{"compound": "monoclinic PbCo3P4O14", "space_group": "P21/c", "method": "r2SCAN+U", "volume of the unit cell [Å³]": 515.7, "number of atoms in the cell": 44, "volume per atom [Å³]": 11.72}
{"compound": "orthorhombic Y3As2Se", "space_group": "Immm", "method": "r2SCAN", "volume of the unit cell (Z = 2) [Å³]": 292.9, "volume per atom [Å³]": 24.41}
{"compound": "cubic CuAg7", "space_group": "Fm-3m", "method": "r2SCAN", "volume of the unit cell (32 atoms) [Å³]": 532.7}
{"compound": "HfZrCl4Br4", "space_group": "P2", "method": "rev-vdW-DF2", "volume of the unit cell (10 atoms) [Å³]": 298.8}
{"compound": "Ag2CuSn", "space_group": "I-4m2", "method": "PBEsol", "volume of the unit cell (Z = 2) [Å³]": 134.6, "volume per atom [Å³]": 16.82}
{"compound": "monoclinic Mo4Te5S3", "space_group": "Cm", "method": "rVV10", "volume of the unit cell [Å³]": 566.9, "number of atoms in the cell": 24, "volume per atom [Å³]": 23.62}
{"compound": "In2Ga5Sb7", "space_group": "I-4m2", "method": "r2SCAN", "volume of the unit cell (Z = 2) [Å³]": 857.1}
{"compound": "tetragonal Pd5TaSi", "space_group": "P4/mmm", "method": "HSE06", "volume of the unit cell (7 atoms) [Å³]": 106.1}
{"compound": "monoclinic NaSbTi2O6", "space_group": "C2/m", "method": "MACE-MPA-0 (machine-learned potential)", "volume of the unit cell (20 atoms) [Å³]": 309.2}
{"compound": "wurtz-stannite HgAg2GeS4", "space_group": "Pmn21", "method": "MACE-MPA-0+D3(BJ) (machine-learned potential)", "volume of the unit cell (Z = 2) [Å³]": 366.3}
{"compound": "fcc metallic rhodium", "method": "MACE-MPA-0 (machine-learned potential)", "volume of the unit cell [Å³]": 56.60, "number of atoms in the cell": 4}
{"compound": "orthorhombic Ag3Y3Cd5Mg", "space_group": "Imm2", "method": "SevenNet-0 (machine-learned potential)", "volume of the unit cell [Å³]": 537.7, "number of atoms in the cell": 24}
{"compound": "tetragonal Zr3HfSe8", "space_group": "P-4m2", "method": "LDA", "volume of the unit cell [Å³]": 271.6, "number of formula units Z": 1}
{"compound": "LiBGeO4", "space_group": "I-4", "method": "r2SCAN", "volume of the unit cell (Z = 2) [Å³]": 139.7}
{"compound": "cubic AgRbSe", "space_group": "F-43m", "method": "r2SCAN", "volume of the unit cell [Å³]": 375.7, "number of atoms in the cell": 12}
{"compound": "tetragonal cupric telluride", "space_group": "P42/mnm", "method": "HSE06", "volume of the unit cell [Å³]": 202.7, "number of formula units Z": 4}
{"compound": "wurtzite zinc monoselenide", "method": "PET-OMAD-S+D3(BJ) (machine-learned potential)", "volume of the unit cell (4 atoms) [Å³]": 86.69}
{"compound": "SrZn2Sb2O8", "space_group": "P-3", "method": "HSE06", "volume of the unit cell (13 atoms) [Å³]": 225.6}
{"compound": "hexagonal zinc monoxide", "space_group": "P63mc", "method": "PET-MAD-S 1.6+D3(BJ) (machine-learned potential)", "volume of the unit cell [Å³]": 186.8, "number of atoms in the cell": 16}
{"compound": "orthorhombic SnNbCa2O6", "space_group": "Pmm2", "method": "SevenNet-l3i5 (machine-learned potential)", "volume of the unit cell (Z = 1) [Å³]": 138.5}
{"compound": "2H-silver gallate", "space_group": "P63/mmc", "method": "PET-MAD-S 1.6 (machine-learned potential)", "volume of the unit cell (Z = 2) [Å³]": 95.82}
{"compound": "rhombohedral AlAg", "space_group": "R-3m", "method": "MACE-MPA-0 (machine-learned potential)", "volume of the unit cell (hexagonal axes) [Å³]": 202.9, "number of formula units Z": 6, "volume per atom [Å³]": 16.91}
{"compound": "orthorhombic NiHfSi", "space_group": "Pnma", "method": "r2SCAN", "volume of the unit cell [Å³]": 173.0, "number of atoms in the cell": 12, "volume per atom [Å³]": 14.42}
{"compound": "orthorhombic Ga3InAs4", "space_group": "Pmm2", "method": "r2SCAN", "volume of the unit cell [Å³]": 192.8, "number of formula units Z": 1, "volume per atom [Å³]": 24.11}